First-principles data

PBEsol predicts that HoAlSiO (P4/nmm) (temperature: 300) has an undoped Seebeck coefficient at room temperature on which both scattering models agree of 0 μV K⁻¹.